Compound, Symmetry, Method, Remark, Result
CoAgAl, "P3m1, no. 156", DFT (r2SCAN), -, calculated band gap 0.00 eV
Y3MgN, "Cmmm, no. 65", DFT (r2SCAN), -, bulk modulus 69 GPa
La8PdAs3Te4, "R-3m, no. 166", r2SCAN+rVV10, -, net spin moment (with spin-orbit coupling) 1.63 μB per formula unit
Ge2V3O8, "Cmce, no. 64", hybrid DFT (HSE06), -, calculated least direct gap 1.64 eV; density 5.05 g/cm³
CaTi2Te5, "P2_1/m, no. 11", DFT (r2SCAN), -, volume 29.4 Å³/atom
Ca2Ti3O8, P63mc, hybrid DFT (HSE06), -, calculated least direct gap 4.46 eV; calculated band gap with spin-orbit coupling 4.17 eV
AgAsSe, "P2_1/m, no. 11", DFT (r2SCAN), -, formation energy -0.07 eV/atom
AuAg4, "I4/m, no. 87", EAM (force field), without LO-TO splitting, highest zone-center phonon 162 cm-1
α-MoO3, Pnma, DFT (r2SCAN), -, shear modulus 38 GPa; Young's modulus 88 GPa
a-SiC8.091 (density 3.115 g/cm³), -, r2SCAN+rVV10, a learned potential made the glass, pressure 5.8 GPa
Li5Ti8O16, "P-42m, no. 111", DFT (r2SCAN), -, volume 9.4 Å³/atom
CuTi(PO4)2, P21/m, r2SCAN+U, -, magnetic moment 0.00 μB/atom
TiSnAs, "P4/nmm, no. 129", DFT (r2SCAN), -, resistivity times mean free path along worst axis 22.3 ×10⁻¹⁶ Ω m²
Ni3Ga2Al, P4/mmm, MACE-MPA-0 (machine-learned potential), -, formation energy -0.47 eV/atom
BaNi3O4, "Cmmm, no. 65", DFT (r2SCAN), -, density 5.357 g/cm³; mean distance to the nearest neighbour 1.973 Å; lattice constant a 5.360 Å; lattice constant b 10.82 Å; lattice constant c 4.036 Å; mean distance from the Ni site to its 4 nearest neighbours 1.874 Å
Mg4Ir2InSn, "P-6m2, no. 187", DFT (r2SCAN), -, plasma frequency 4.80 eV; rms Fermi velocity 5.19 ×10⁵ m/s; resistivity times mean free path 12.9 ×10⁻¹⁶ Ω m²; lowest plasma frequency 3.39 eV; highest plasma frequency 5.37 eV; resistivity times mean free path along best axis 11.2 ×10⁻¹⁶ Ω m²